1. Li2Sc3Zr5N9 [Pm, #6]: r²SCAN unit cell volume (19 atoms) 231.6 Å³
2. Na2LiTe3 [Cmcm, #63]: GGA-PBEsol unit cell volume (Z = 4) 698.4 Å³
3. Bi2FeGaO6 [R3, #146]: MACE-MPA-0 (machine-learned potential) unit cell volume (hexagonal axes) 385.6 Å³, number of atoms in the cell 30, volume per atom 12.85 Å³
4. CePd5Ag2 [I4/mmm, #139]: r2SCAN+rVV10 unit cell volume (Z = 2) 264.6 Å³, volume per atom 16.54 Å³
5. LiGdSe2 [R-3m, #166]: GGA-PBEsol unit cell volume (hexagonal axes) 272.3 Å³, number of atoms in the cell 12
6. Al3UMo4O20 [P1, #1]: r2SCAN+U unit cell volume (56 atoms) 834.4 Å³
7. Sr3Ca [P63/mmc, #194]: PET-OMAD-S (machine-learned potential) unit cell volume 391.7 Å³, number of formula units Z 2
8. ordered Rb0.25K0.75I [Cmmm, #65]: vdW-DF3-opt1 unit cell volume (16 atoms) 695.7 Å³